With r2SCAN, we obtain for Sr₂SiS₄ [P2₁] a cell volume (14 atoms) of 346.8 Å³ and a volume per atom of 24.77 Å³. With MS-B86bl, we obtain for RbMgSbCl₆ [P312] a cell volume (Z = 1) of 310.5 Å³. Calculations on YTiIr2 [P4/mmm] with SCAN+rVV10 yield a cell volume (4 atoms) of 67.18 Å³ and a volume per atom of 16.80 Å³. Calculations on C₁₃H₁₁Br₂N₂Sb [Cm] with HSE06 yield a cell volume (Z = 2) of 863.9 Å³. With HSE06, we obtain for Y₂MoWO₈ [C2] a cell volume of 290.3 Å³ and a number of formula units Z of 2. With PBEsol, we obtain for Cr₂In₂C [P6₃/mmc] a cell volume (10 atoms) of 143.8 Å³ and a volume per atom of 14.38 Å³. With PBEsol, we obtain for TaTiCN [P6̄m2] a cell volume of 84.17 Å³ and a number of atoms in the cell of 8. With r2SCAN+rVV10, we obtain for K₄Pu₃HfS₈ [R3̄m] a cell volume (hexagonal axes, Z = 3) of 1233 Å³. Calculations on CaPdBi2 [P4/nmm] with r2SCAN yield a cell volume of 210.2 Å³ and a number of formula units Z of 2. Calculations on magnesium orthotitanate (Mg₂TiO₄) [C2/m] with PET-OMAD-S (machine-learned potential) yield a cell volume of 162.4 Å³ and a number of atoms in the cell of 14. With r2SCAN+U, we obtain for Sr₂Fe₂OSe₂F₂ [I4/mmm] a cell volume of 315.4 Å³ and a number of formula units Z of 2. With LAK, we obtain for B3 beryllium telluride a cell volume (8 atoms) of 187.1 Å³. With HSE06, we obtain for ScPdAg [Cmcm] a cell volume of 212.1 Å³, a number of atoms in the cell of 12 and a volume per atom of 17.68 Å³. With PBE, we obtain for cuprous oxide (Cu₂O) [Pn3̄m] a cell volume (6 atoms) of 80.79 Å³. Calculations on SnPtS2Se2 [P-3m1] with r2SCAN+D3(BJ) yield a cell volume (6 atoms) of 134.9 Å³ and a volume per atom of 22.48 Å³. With PBEsol, we obtain for LaCo₂B₂ [I4/mmm] a cell volume (Z = 2) of 128.7 Å³. With r2SCAN+rVV10, we obtain for Sr₈BiSb₅ [I4̄] a cell volume (28 atoms) of 991.2 Å³ and a volume per atom of 35.40 Å³. With MS0, we obtain for CsCl-type TiAu a cell volume (2 atoms) of 34.08 Å³. With r2SCAN, we obtain for Na₂PtH₂ [Immm] a cell volume (10 atoms) of 138.1 Å³. Calculations on TlTa₈W₆Si₁₄N₃₅ [P6̄] with r2SCAN yield a cell volume (Z = 1) of 784.0 Å³ and a volume per atom of 12.25 Å³. Calculations on Ti₃SbO₂ [P3̄m1] with HSE06 yield a cell volume (Z = 1) of 75.83 Å³. Calculations on Ce₈CN₃Cl₄ [R3̄m] with r2SCAN yield a cell volume (hexagonal axes, 48 atoms) of 1004 Å³. With HSE06, we obtain for ordered Sn₀.₃₇₅Si₀.₁₂₅Ge₀.₅ [R3m] a cell volume (hexagonal axes, 24 atoms) of 646.6 Å³ and a volume per atom of 26.94 Å³. Calculations on wurtzite zinc selenide with PBEsol yield a cell volume of 89.82 Å³ and a number of formula units Z of 2. Calculations on zinc-blende strontium oxide with B3PW91 yield a cell volume (Z = 4) of 176.1 Å³. With r2SCAN, we obtain for Mg₃Si₂ [P4₃2₁2] a cell volume (20 atoms) of 374.6 Å³ and a volume per atom of 18.73 Å³. With r2SCAN+rVV10, we obtain for BeGaReO₆ [P2₁2₁2] a cell volume (18 atoms) of 229.7 Å³ and a volume per atom of 12.76 Å³. Calculations on CdCoO₃ [Pm3̄m] with PBEsol yield a cell volume of 50.84 Å³ and a number of atoms in the cell of 5. With r2SCAN, we obtain for Cr3Pd [Cmmm] a cell volume of 112.8 Å³, a number of atoms in the cell of 8 and a volume per atom of 14.10 Å³. Calculations on indium nitride (InN) with BEEF-vdW yield a cell volume (4 atoms) of 65.28 Å³. With SCAN, we obtain for Ga2O3 [R3m] a cell volume (hexagonal axes, 15 atoms) of 153.3 Å³. Calculations on stannite-type copper zinc silicon selenide with PBEsol yield a cell volume (16 atoms) of 331.7 Å³.